DFT results

compound  space group  case  theory  result
NaPb4S5  Immm  -  r2SCAN+rVV10, from the Fermi surface  average plasma frequency 2.49 eV
YGa₁₅Al₁₆As₃₂  I4̄2m, no. 121  -  r2SCANh  calculated band-gap energy (incl. SOC) 1.84 eV; mass density 4.47 g/cc; decomposition energy ΔE_d (compound minus competing phases) 38 meV/atom
Ba₃Gd₄O₉  R32, no. 155  -  r²SCAN  asymptotic Curie temperature -8.0 K
KCl (100) (Fm3̄m) with a BaS (100) (Fm3̄m) overlayer  -  -  r2SCAN+rVV10 with HSE06 band edges  valence band offset of BaS with respect to KCl 2.41 eV; conduction band offset of BaS with respect to KCl -1.11 eV
KCdN₃O₆  R3, no. 146  -  HSE06  calculated direct band gap 4.014 eV
SrCdMn₂F₈  Cmmm, no. 65  -  r2SCAN+U  a-axis hole effective mass 1.4 mₑ
AgScTe2O8  Cmmm  -  r²SCAN  elastic constant C11 404 GPa; elastic constant C12 44.4 GPa; elastic constant C13 130 GPa; elastic constant C22 181 GPa; elastic constant C23 86.2 GPa; elastic constant C33 333 GPa
hexagonal SrNiO₃  -  at 3 GPa  PET-OMat-S (machine-learned potential)  cell volume per atom 11.9 Å3/atom
Ca₆Cu₂Si₇  C2/m, no. 12  -  r²SCAN  orbital-resolved DOS at E_F for Ca 3d (eV⁻¹ per Ca atom) 0.23; orbital-resolved DOS at E_F for Cu 3d (eV⁻¹ per Cu atom) 0.15; orbital-resolved DOS at E_F for Si 3p (eV⁻¹ per Si atom) 0.32
CdI2-type VI2  P-3m1  at 300 K  r2SCAN+U+rVV10  a-axis lattice thermal conductivity 11 W/m·K; lattice thermal conductivity κ_l in the b direction 11 W/m·K; κ_L along c 0.97 W/m·K
PbSWO₆  P3, no. 143  -  optB88-vdW  cell volume per atom 14.5 Å3/atom
CuAgIn₄  I4/mcm, no. 140  -  r²SCAN  orbital-resolved DOS at E_F for Cu 3d (eV⁻¹ per Cu atom) 0.077; orbital-resolved DOS at E_F for Ag 4d (eV⁻¹ per Ag atom) 0.050; orbital-resolved DOS at E_F for In 5s (eV⁻¹ per In atom) 0.093; orbital-resolved DOS at E_F for In 5p (eV⁻¹ per In atom) 0.32